Computed values

[r2SCAN with HSE06 band edges] HgZn2S3 in Fdd2, N on S's site, site 16b at 0.0 0.26 0.13, in the growth that favours it most: formation energy in the +3 charge state with the Fermi level at the valence band maximum = 3.49 eV, formation energy in the +2 charge state with the Fermi level at the valence band maximum = 3.45 eV, formation energy in the -1 charge state with the Fermi level at the valence band maximum = 4.56 eV
[PET-MAD-S 1.6 (machine-learned potential)] Au2 Cu1 in I4/mmm, tetragonal, Hg at the Au position, 1 in 18 (remark: doubtful: it relaxed to a cell whose proportions differ from the given one's by over 8%): ΔE_sub = 0.33 eV
[r2SCAN+U and HSE06] InGaVF6 in P312: single-crystal elastic constant C11 = 78.1 GPa, single-crystal elastic constant C12 = 47.1 GPa, single-crystal elastic constant C13 = 26.4 GPa, single-crystal elastic constant C33 = 40.7 GPa, single-crystal elastic constant C44 = 10.0 GPa, single-crystal elastic constant C15 = 3.3 GPa
[DFT-r2SCAN] Cu3 Ga1 La2 in Fmmm, orthorhombic: EFG tensor eigenvalue Vzz for Ga = 3.87 ×10²¹ V/m², quadrupole asymmetry parameter for gallium = 0.37, Ga quadrupolar coupling magnitude = 16.0 MHz, highest-frequency Ga NQR line = 8.18 MHz
[r2SCAN+U] Cu1 Li5 O11 P3 in P-1, triclinic: energy above hull (E_hull) = 35 meV atom⁻¹, crystal density = 2.76 g/cc
[DFT-r2SCAN] Ba1 H9 Tc1 in P63/mmc, hexagonal: EFG tensor eigenvalue Vzz for Ba = -2.97 ×10²¹ V/m², quadrupole asymmetry parameter for barium = 0.00, Ba quadrupolar coupling magnitude = 16.9 MHz, highest-frequency Ba NQR line = 8.47 MHz, EFG tensor eigenvalue Vzz for Tc = 1.59 ×10²¹ V/m², quadrupole asymmetry parameter for technetium = 0.00
[DFT-r2SCAN] Al4 La1 Sc1 in R-3m, rhombohedral: mean Bader charge on lanthanum atoms = 1.03 e, mean Bader charge on scandium atoms = 1.36 e, mean Bader charge on aluminum atoms = -0.60 e
[r2SCAN+rVV10] Fm-3m NbC (100) on top of F-43m BAs (100): minimum atom–atom distance between film and substrate = 1.43 Å, dipole-induced potential shift at the interface = -1.13 eV
[DFT-PBEsol] CuAl3P2S2 in P-4m2: lowest q = 0 optical phonon frequency ν_opt (minus sign if imaginary) = 77.06 cm⁻¹
[r2SCAN+rVV10 with HSE06 band edges] Fm-3m CaF2 (111) deposited on C2/c LaNbO4 (22-1): VBO (CaF2 − LaNbO4) = -2.44 eV, CBO (CaF2 − LaNbO4) = 1.79 eV
[DFT-r2SCAN] Ca2 Pt3 Sr2 in R-3m, rhombohedral: B0 = 49 GPa
[r2SCAN+U] VOF2 in C2: single-crystal elastic constant C11 = 135 GPa, single-crystal elastic constant C12 = -40.4 GPa, single-crystal elastic constant C13 = 5.4 GPa, single-crystal elastic constant C22 = 77.6 GPa, single-crystal elastic constant C23 = 29.3 GPa, single-crystal elastic constant C33 = 134 GPa
[r2SCAN+rVV10] ScSe2S in Cmcm: bare conduction-electron plasma energy Ep = 7.45 eV, minimum Drude plasma frequency over polarization directions = 0.37 eV, lowest plasmon excitation energy = 19.58 eV, plasmonic quality factor −ε1/ε2 at 633 nm = 2.1, absorptance averaged over the solar spectrum in the opaque limit = 37 %
[HSE06 with spin–orbit coupling] Ag2 O11 Te4 in P-1, triclinic, n-type conduction: Seebeck coefficient at 600 K and a carrier concentration of 1e+18 cm⁻³ = -641 uV/K, Seebeck coefficient at 600 K and a carrier concentration of 1e+19 cm⁻³ = -444 uV/K, Seebeck coefficient at 600 K and a carrier concentration of 1e+20 cm⁻³ = -256 uV/K, Seebeck coefficient at 600 K and a carrier concentration of 1e+21 cm⁻³ = -86 uV/K
[r2SCAN+U] Ba3 Hf2 O9 V1 in C2/m, monoclinic: single-crystal elastic constant C11 = 319 GPa, single-crystal elastic constant C12 = 94.3 GPa, single-crystal elastic constant C13 = 105 GPa, single-crystal elastic constant C22 = 302 GPa, single-crystal elastic constant C23 = 90.5 GPa, single-crystal elastic constant C33 = 305 GPa
[SevenNet-l3i5 (machine-learned potential)] Ca1 Nb2 O8 Zr1 in I-4m2, tetragonal: volume per atom = 14.4 Å³/atom